At the r2SCAN+U level, FrNiAlF₆ (Imma) shows a sizes of spin moments (with spin-orbit coupling, Ni) of 1.75 μB.